Fe$_4$GeN$_5$ [I-4, no. 82] / r2SCAN / ρ$_{calc}$: 5.46 g/cm3 / decomposition energy ΔE$_d$ (compound minus competing phases): 15 meV per atom / E$_{coh}$ per atom: 4.78 eV atom⁻¹
β-CdC$_2$O$_4$ / r2SCAN+rVV10 / minimum optical vibrational frequency: 83 cm-1 / highest Γ-point phonon frequency including LO–TO splitting: 1744 cm-1 / combined spectral width of the hyperbolic regions: 374 cm-1 / wavenumber of the lowest infrared-active vibration: 83 cm-1